compound  symmetry  theory  compression modulus [GPa]
CaZrAs2  I41/amd  r²SCAN  79
Sr3Ca3Pt3Ag2Au  C2  GGA-PBEsol  51
Nb2NiGe  P21/m  r²SCAN  195
SnReS4  Pmma  PET-OMat-S (machine-learned potential)  39
Sr3Al3NbSi2O14  P321  r²SCAN  107
Y4GaPS2  P2/m  r²SCAN  80
Nb5RhIr4  P4/mmm  r²SCAN  267
AgZnCrF6  P-31c  r²SCAN+U  57
HoOs2  P63/mmc  r²SCAN  231
Sr3Cu2Ga7  R-3m  r²SCAN  60
BVO  C2/c  r²SCAN  78
HfIn  P4/mmm  r²SCAN  107
Pd7Ag  Fm-3m  r²SCAN  170
C9H7AgN2  P21  r²SCAN+rVV10  12
ZnY2Pd3  P4/mmm  GGA-PBEsol  111
V4MnFe  C2/m  r²SCAN  103